First-principles data

Formula; Symmetry; Theory; S_vib at 50 K [J/(mol K)]; S_vib at 100 K [J/(mol K)]; S_vib at 200 K [J/(mol K)]; S_vib at 298 K [J/(mol K)]; S_vib at 600 K [J/(mol K)]; S_vib at 1000 K [J/(mol K)]
MnCr2TeO8; Cmmm; r²SCAN+U; 4; 26; 98; 170; 341; 485
nickel palladium fluoride (NiPdF₆); R3̄; r²SCAN+U; 9.6; 41.6; 111.2; 170.4; 294.4; 392.0
FeNi₂AsO₆; R3; r²SCAN+U; 4; 27; 94; 159; 306; 427
Y₄GeO₈; Pnma; DFT-r2SCAN; 14; 58; 164; 255; 451; 610
SnN₂Se₂; C2/m; r²SCAN+rVV10; 41.0; 93.0; 163.0; 207.5; 287.5; 348.0
thallium silver iodide (TlAgI₂); I4/mcm; r²SCAN+rVV10; 70.8; 129.6; 196.0; 235.2; 304.4; 355.6
RuNiSbO₆; P3̄1c; r²SCAN+U; 7.2; 32.4; 94.5; 152.1; 283.5; 392.4
ordered Hf₀.₈₇₅Ti₀.₁₂₅O₂; P1; DFT-r2SCAN; 3.6; 13.5; 36.0; 56.1; 100.5; 136.8
Tb-Ni-In compound TbNiIn₂; Cmcm; DFT-r2SCAN; 21.6; 64.0; 124.0; 162.0; 230.4; 281.2
Ca7NiIr2O12; R32; r²SCAN+U; 24; 112; 315; 480; 823; 1093
copper indium gallium telluride (Cu₂InGaTe₄); I4̄2m; r²SCAN+rVV10; 56.0; 138.4; 256.0; 331.2; 468.0; 569.6
yttrium magnesium chromium sulfide (YMgCrS₄); Imma; DFT-r2SCAN; 13.3; 49.7; 127.4; 186.9; 301.7; 389.9
L12 Ni₃Mn; Pm3̄m; DFT-r2SCAN; 4.0; 24.4; 70.8; 105.6; 172.0; 222.0
VCaOSe₂; C2/m; DFT-r2SCAN; 13.0; 47.5; 108.0; 150.5; 233.0; 295.5
BaNi₂As₂O₈; R3̄; r²SCAN+U; 21; 72; 176; 263; 454; 610
SrGeS₂; Pmc2₁; DFT-r2SCAN; 14.8; 47.2; 100.0; 136.0; 203.2; 253.6
CoAuO2; R-3m; r²SCAN+U; 6.4; 20.4; 49.2; 74.8; 133.6; 181.6
Ni(BF4)F; C2/c; r²SCAN+U; 15.4; 46.2; 102.9; 148.4; 247.8; 330.4
strontium calcium telluride (Sr₂CaTe₃); P3̄m1; r²SCAN+rVV10; 41.4; 111.0; 203.4; 261.0; 364.2; 440.4
gadolinium gallium oxide (Gd₃GaO₆); Cmc2₁; DFT-r2SCAN; 16; 59; 148; 221; 376; 498
VCaOS₂; C2/m; DFT-r2SCAN; 8.0; 33.0; 86.0; 127.0; 207.5; 270.0
barium calcium indium phosphide (Ba₂CaIn₂P₄); C2/m; r²SCAN+rVV10; 44.1; 120.6; 241.2; 322.2; 474.3; 587.7
orthorhombic GaNdO₃; -; DFT-r2SCAN; 6.0; 24.5; 66.0; 102.0; 179.0; 240.0
lanthanum zinc iron oxide (La₂ZnFeO₆); R3̄; r²SCAN+U; 20; 68; 165; 242; 400; 524